AuZnF5 (#2), p-type carriers by r²SCAN with spin–orbit coupling -> Seebeck coefficient at 900 K (doping 1e+18 per cm³) 795 μV/K, Seebeck coefficient at 900 K (doping 1e+19 per cm³) 596 μV/K, Seebeck coefficient at 900 K (doping 1e+20 per cm³) 398 μV/K, Seebeck coefficient at 900 K (doping 1e+21 per cm³) 200 μV/K
anti-K2NiF4-type Ca4Sb2O, Fe incorporated on the Ca sublattice, site 4c at 0 0.5 0, in the growth that favours it most by r²SCAN+rVV10 with HSE06 band edges -> formation energy with Fermi level at valence band top (charge +1) 1.45 eV, formation energy with Fermi level at valence band top (charge 0) 1.33 eV, formation energy with Fermi level at valence band top (charge -1) 2.57 eV
HgBi2F8 (C2/m) by HSE06 hybrid DFT -> mean distance from the Hg site to its 6 nearest neighbours 2.296 Å
Sn2RhMg6 (#189) by r2SCAN meta-GGA -> wavelength (dip in reflectance) 470 nm, reflectance (dip in reflectance) 59 %
K4Zn2SnSi (Amm2) by r2SCAN meta-GGA -> distance to the next valence band 0.69 eV
Ho6Cu16Al7 (Fm-3m) by r2SCAN meta-GGA -> states at the Fermi level 0.46 per eV per atom
NiMgNa2F6 (#14) by r²SCAN+U -> energy above hull 3 meV/atom, density 3.60 g/cm³
BePtPa (#194) by r2SCAN meta-GGA -> magnetisation 0.043 T, spin polarisation at Fermi level -7 %